First-principles data

r²SCAN+rVV10 with HSE06 band edges run on titanium monosilicide (110) [Pnma] on a Ga₄GeO₈(001) [C2/m] substrate (remark: this method failed a lab check: a barrier's change between two metals on one substrate) finished: Schottky barrier to the conduction band = 0.71 eV, Schottky barrier to the valence band = 3.54 eV
r²SCAN+rVV10 with HSE06 band edges run on vanadium dihydride (110) [Fm-3m] on a Sr₃GeO(100) [Pnma] substrate (remark: this method failed a lab check: a barrier's change between two metals on one substrate) finished: Schottky barrier to the conduction band = 0.556 eV, Schottky barrier to the valence band = 0.102 eV
r²SCAN+rVV10 with HSE06 band edges run on 1L palladium diselenide/antimony(0001) interface (remark: this method failed a lab check: a barrier's change between two contacts, against spectra) finished: Schottky barrier to the conduction band = 0.787 eV, Schottky barrier to the valence band = 1.458 eV
r²SCAN+rVV10 with HSE06 band edges run on ZrW₂(100) [Fd-3m] on a barium molybdate (001) [I4₁/a] substrate (remark: this method failed a lab check: a barrier's change between two metals on one substrate) finished: Schottky barrier to the conduction band = 0.77 eV, Schottky barrier to the valence band = 4.76 eV
r²SCAN with HSE06 band edges run on silicon(001)–hafnium monosilicide interface, with segregated W (remark: this method failed a lab check: a barrier's change on adding atoms) finished: Schottky barrier to the conduction band = 0.449 eV, Schottky barrier to the valence band = 0.670 eV
r²SCAN+rVV10 with HSE06 band edges run on tungsten monoboride (001) [I4₁/amd] on a Cu₂CdGeTe₄(001) [I-42m] substrate (remark: this method failed a lab check: a barrier's change between two metals on one substrate) finished: Schottky barrier to the conduction band = 0.119 eV, Schottky barrier to the valence band = 0.406 eV
r²SCAN+rVV10 with HSE06 band edges run on platinum(100) [Fm-3m] on a cesium chloride (110) [Pm-3m] substrate (remark: this method failed a lab check: a barrier's change between two metals on one substrate) finished: Schottky barrier to the conduction band = 2.95 eV, Schottky barrier to the valence band = 3.64 eV
r²SCAN+rVV10 with HSE06 band edges run on 1L tungsten diselenide/zirconium carbide (100) interface (remark: this method failed a lab check: a barrier's change between two contacts, against spectra) finished: Schottky barrier to the conduction band = 0.568 eV, Schottky barrier to the valence band = 1.181 eV
r²SCAN+rVV10 with HSE06 band edges run on 1L tin selenide/thallium(10-10) interface (remark: this method failed a lab check: a barrier's change between two contacts, against spectra) finished: Schottky barrier to the conduction band = 0.503 eV, Schottky barrier to the valence band = 1.04 eV
r²SCAN with hybrid band edges run on amorphous Si₀.₈Ga₀.₂O₁.₃₈N₀.₃₅/4H-SiC (remark: a learned potential made the glass; this method failed a lab check: barrier for electrons) finished: electron tunneling barrier = 1.738 eV
r²SCAN with HSE06 band edges run on c-BN(001)–TiNi₂Ga interface (remark: this method failed its lab check) finished: Schottky barrier to the conduction band = 2.98 eV, Schottky barrier to the valence band = 2.80 eV
r²SCAN+rVV10 with HSE06 band edges run on calcium oxide (110) covered by gold(001) finished: Schottky barrier to the conduction band = 2.76 eV